DFT results

zinc-blende Ge0.5Si0.5 by r2SCAN → λ (r2SCAN, 0.05 holes/atom) 0.253, Allen–Dynes log-average phonon frequency (0.05 holes/atom, r2SCAN) 27.0 meV, r2SCAN superconducting transition temperature from anisotropic theory with 0.05 holes per atom 0.0 K, r2SCAN superconducting transition temperature at a doping of 0.05 holes per atom 0.0 K